First-principles data

With r²SCAN+rVV10, we obtain for C6H7IO3 [P21] a 44 component of the elastic stiffness tensor in Voigt notation of 3.8 GPa, a 55 component of the elastic stiffness tensor in Voigt notation of 5.7 GPa, a 66 component of the elastic stiffness tensor in Voigt notation of 7.1 GPa, a 15 component of the elastic stiffness tensor in Voigt notation of 4.2 GPa, a 25 component of the elastic stiffness tensor in Voigt notation of 0.9 GPa and a 35 component of the elastic stiffness tensor in Voigt notation of -7.1 GPa. Calculations on kyawthuite (bismuth antimonate) with revPBE yield a highest Γ phonon frequency (with NAC) of 698 cm⁻¹. With r²SCAN+rVV10, we obtain for a film of LiAlGe (110) on InAs (110) a work per unit area to separate the interface into two free surfaces of 1.66 J m⁻², a shortest nearest-neighbour distance across the interface of 2.51 Å and an interfacial dipole of -0.432 eV. Calculations on BiTiO3Cl [C2/m] with r²SCAN+rVV10 yield a shortest Ti–O distance of 1.87 Å, a shortest Bi–O distance of 2.17 Å and a shortest Bi–Cl distance of 2.94 Å. Calculations on Sc₄AsS₄ [I4/m] with DFT-r2SCAN yield a phonon-limited electrical resistivity at room temperature in the lowest-resistivity direction of 33.97 uOhm cm. With DFT-r2SCAN, we obtain for Cu₂HgSiS₄ [I4̄2m] an elastic shear modulus of 30.4 GPa, a Young's modulus (Y) of 81.1 GPa, a Poisson ratio (ν) of 0.33, a mass density of 5.23 g/cm³, a bulk modulus B of 80.6 GPa and an AU of 0.81. In experiments on Cu2HgSiS4 (wurtz-stannite, Pmn21), the density is 5.218 g/cm³ (300 K, X-ray). Calculations on Mg₂Ru₅GaSi₂ [P4/mbm] with DFT-r2SCAN yield a total magnetic moment per atom of 0.21 μB/atom. With r²SCAN+U, we obtain for CsK₂Mn(PO₄)₂ [C2/m] a Vzz at the Cs nucleus of -6.03 ×10²¹ V/m², an EFG asymmetry parameter η at the Cs site of 0.40, a magnitude of e²qQ/h at the Cs site of 0.500 MHz, a max. NQR freq. (Cs) of 0.105 MHz, a Vzz at the K nucleus of -0.33 ×10²¹ V/m² and an EFG asymmetry parameter η at the K site of 0.44.